Computed values

[PBEsol] ZrSiC2 (P63mc): heat of formation = 0.03 eV/atom